{"formula": "AgGeBr3·H2O", "sg": "Cc, monoclinic", "xc": "HSE06", "magnetic moment per formula unit [μB]": 0.00}
{"formula": "EuTa2O6", "sg": "Pnma, orthorhombic", "xc": "r2SCAN", "magnetic moment per formula unit [μB]": 0.00}
{"formula": "CoFe", "sg": "Pm-3m, cubic", "xc": "AM05", "total spin moment [μB per formula unit]": 4.41}
{"formula": "SbAsSe3", "sg": "R3m", "xc": "r2SCAN", "net magnetic moment [μB per formula unit]": 0.00}
{"formula": "CuCd2GaTe4", "sg": "I-4, tetragonal", "xc": "r2SCAN", "total magnetic moment [μB/formula unit]": 0.00}
{"formula": "ReNiSn", "sg": "F-43m, cubic", "xc": "r2SCAN", "remark": "another spin order may be lower", "total magnetic moment per formula unit [μB]": 2.86}
{"formula": "CeScSi", "sg": "I4/mmm, tetragonal", "xc": "WC", "total magnetic moment [μB per formula unit]": 1.04}
{"formula": "Ra3Mn4O9", "sg": "P-6m2, hexagonal", "xc": "r²SCAN+U", "remark": "the magnetic order is undecided", "total spin moment [μB per formula unit]": 6.00}
{"formula": "Fe4CoAl2", "sg": "R-3m, rhombohedral", "xc": "r2SCAN", "magnetic moment per formula unit [μB]": 10.77}
{"formula": "LuSeF", "sg": "Pnma, orthorhombic", "xc": "r2SCAN", "magnetic moment [μB/formula unit]": 0.00}
{"formula": "Sc2GeF8", "sg": "P4/nmm, tetragonal", "xc": "r²SCAN+rVV10", "net moment per formula unit [μB]": 0.00}
{"formula": "HfV3O9", "sg": "Cc, monoclinic", "xc": "r²SCAN+U", "net magnetic moment [μB per formula unit]": 1.00}